DFT results

Within r2SCAN+U, tetragonal BaFe$_{2}$CmO$_{5}$ (P4/mmm, #123) is found to have a spacing between the uppermost valence band and the next one of like spin of 1.06 eV.